Simulation summary

Q: What does rigid-ion Morse (force field) give for CaIrO3-type ferric oxide?
A: The unit cell volume is 179.1 Å³ and the number of atoms in the cell is 20.

Task: estimate the PBE result for L10 MnIr (space group P4/mmm).
Answer: volume of the conventional unit cell (Z = 1) 26.51 Å³